First-principles data

Ge2HoRu2 [I4/mmm] by r²SCAN -> mean Bader charge (Ho) 1.72 e, mean Bader charge (Ru) -0.67 e, mean Bader charge (Ge) -0.19 e
C$_{16}$H$_{13}$IN$_{2}$S [P$\bar{1}$, No. 2] by r2SCAN+rVV10 -> energy above hull 195 meV/atom, cohesive energy 5.09 eV/atom, density 1.79 g/cm³, formation energy with spin-orbit coupling -0.008 eV/atom
Y$_{2}$CrNiSi$_{4}$ [Pmmn, No. 59], (013) surface by r²SCAN -> work function 3.69 eV
YHfCu$_{10}$ [Pmmm, No. 47], neutral Cu vacancy (site 1 of 5), relative to the pure elements, supercell of 24 atoms by DFT-LDA (remark: doubtful: it includes the strain energy of another functional's geometry) -> defect formation energy 1.63 eV
K2LaCl5 [Pnma] by r2SCAN+rVV10 -> electrons per atom (filled shells, K 3p) 6.0, band centre from the valence band top (filled shells, K 3p) -11.00 eV, electrons per atom (filled shells, La 5d) 1.6, electrons per atom (filled shells, La 4f) 0.2, band centre from the valence band top (filled shells, La 4f) -0.91 eV, electrons per atom (filled shells, Cl 3p) 5.6
WAl [P4/mmm], on the lattice of TiAl by HSEsol -> calculated band gap 0.00 eV
NbWMo$_{2}$ [Fm$\bar{3}$m, No. 225] by r²SCAN -> states at Fermi level with spin-orbit coupling 0.49 per eV per atom
pyrochlore cadmium pyrotantalate by r²SCAN -> mean on site force constant (Cd) 93 N/m, mean on site force constant (Ta) 469 N/m, mean on site force constant (O) 210 N/m